{"compound": "HfPdIn intermetallic", "space_group": "Cmcm", "method": "r²SCAN", "electrical resistivity at 300 K [uOhm cm]": 41.0}
{"compound": "Y4MgSe5 (yttrium magnesium selenide)", "space_group": "I4/m", "method": "r²SCAN", "L*": 74, "CIE a*": 2, "yellowness (b*)": 57, "chroma C*": 57}
{"compound": "Ba4Mo2ReO12 (barium molybdenum rhenium oxide)", "space_group": "R-3m", "method": "r2SCAN+U", "calculated density [g/cm³]": 7.05, "energy above the lowest-energy combination of other phases [meV/atom]": 30}
{"compound": "Rb2CuCoBr6 (rubidium copper cobalt bromide)", "space_group": "P-1", "method": "r2SCAN+U+rVV10", "conduction-band effective mass [mₑ]": 1.70}